DFT results

At the r2SCAN+rVV10 level, Tb(OH)₂Cl in P2₁/m, #11 (remark: 4f levels left out) shows a theoretical bandgap energy of 5.4 eV.

According to r2SCAN meta-GGA, Sc₆CrRu₅ in Cmmm, #65 has a theoretical bandgap energy of 0.0 eV.

At the HSE06 hybrid DFT level, wolframite indium niobate shows a theoretical bandgap energy of 4.9 eV.

At the AM05 level, RuAsSe in P2₁, #4 (+3% (001) biaxial strain) shows a theoretical bandgap energy of 0.7 eV.